Simulation summary

La₃TiO₆ (P6̄2m, #189) by DFT (PBEsol) (remark: another spin order may be lower) → net moment 0.72 μB/formula unit
CsCoZn₃F₉ (P6̄c2, #188) by DFT (r2SCAN) (remark: another spin order may be lower) → net moment 3.00 μB/formula unit
Pt₄Au₅P (P3̄m1, #164) by DFT (r2SCAN) → net moment 0.00 μB/formula unit
Bi₂ZrO₄Cl₂ (I4/mmm, #139) by DFT (r2SCAN) → net moment 0.00 μB/formula unit
Ge₃B₇As₃N₇ (P3, #143) by DFT (r2SCAN) → net moment 0.00 μB/formula unit
Tl₂SnVF₆ (Pmmn, #59) by r²SCAN+U → net moment 3.0 μB/formula unit
CsRbSr₂F₆ (Fm3̄m, #225) by DFT (r2SCAN) → net moment 0.00 μB/formula unit
ilmenite-type cadmium titanate by vdW-DF-cx → net moment 0.00 μB/formula unit
DyRh₂Sn (Fm3̄m, #225) by DFT (r2SCAN) (remark: 4f moments left out) → net moment 0.73 μB/formula unit
γ′-Fe₃PdN by BLYP → net moment 8.43 μB/formula unit
RaH₂ (Fm3̄m, #225) by DFT (r2SCAN) → net moment 0.00 μB/formula unit
SnGeSi₂S₈ (P4̄, #81) by r²SCAN+rVV10 → net moment 0.00 μB/formula unit
MnFe₉CoPt (P4mm, #99) by DFT (PBEsol) (remark: another spin order may be lower) → net moment 24.68 μB/formula unit
Ti₂ScAlO₆ (P4/mmm, #123) by DFT (PBE) (remark: another spin order may be lower) → net moment 2.0 μB/formula unit
Ba3NiTa2O9 (P-3m1) by HSEsol (remark: in its own antiferromagnetic order) → net moment 0.00 μB/formula unit
V₄ZrS₅Se₅ (P3m1, #156) by DFT (LDA) (remark: another spin order may be lower) → net moment 3.27 μB/formula unit